{"compound": "Mg2MnN2", "space_group": "C2/m", "system": "at 600 K", "method": "DFT-r2SCAN", "frequency at 50% cumulative lattice thermal conductivity for 100 nm grains [1/cm]": 114, "frequency at 90% cumulative lattice thermal conductivity for 100 nm grains [1/cm]": 330}
{"compound": "O6SbScZn2", "space_group": "R3, rhombohedral", "system": "temp. 600 K", "method": "DFT-r2SCAN", "frequency at 50% cumulative lattice thermal conductivity for 100 nm grains [1/cm]": 70, "frequency at 90% cumulative lattice thermal conductivity for 100 nm grains [1/cm]": 290}
{"compound": "BaMnS3Sr", "space_group": "Pnma, orthorhombic", "system": "temp. 600 K", "method": "r²SCAN+rVV10", "frequency at 50% cumulative lattice thermal conductivity for 100 nm grains [1/cm]": 49, "frequency at 90% cumulative lattice thermal conductivity for 100 nm grains [1/cm]": 122}
{"compound": "CuInHfS4", "space_group": "Imma", "system": "at 300 K", "method": "DFT-r2SCAN", "frequency at 50% cumulative lattice thermal conductivity for 100 nm grains [1/cm]": 44, "frequency at 90% cumulative lattice thermal conductivity for 100 nm grains [1/cm]": 139}
{"compound": "zeta-V2O5", "space_group": "C2/m", "system": "at 300 K", "method": "DFT-r2SCAN", "frequency at 50% cumulative lattice thermal conductivity for 100 nm grains [1/cm]": 87, "frequency at 90% cumulative lattice thermal conductivity for 100 nm grains [1/cm]": 376}
{"compound": "Ba2Cu2HfS5", "space_group": "C2/m, monoclinic", "system": "temp. 300 K", "method": "DFT-r2SCAN", "frequency at 50% cumulative lattice thermal conductivity for 100 nm grains [1/cm]": 58, "frequency at 90% cumulative lattice thermal conductivity for 100 nm grains [1/cm]": 111}
{"compound": "BaFMgP", "space_group": "P4/nmm, tetragonal", "system": "temp. 600 K", "method": "DFT-r2SCAN", "frequency at 50% cumulative lattice thermal conductivity for 100 nm grains [1/cm]": 81, "frequency at 90% cumulative lattice thermal conductivity for 100 nm grains [1/cm]": 233}
{"compound": "AgGeInSe4", "space_group": "I-4, tetragonal", "system": "temp. 300 K", "method": "r²SCAN+rVV10", "frequency at 50% cumulative lattice thermal conductivity for 100 nm grains [1/cm]": 28, "frequency at 90% cumulative lattice thermal conductivity for 100 nm grains [1/cm]": 65}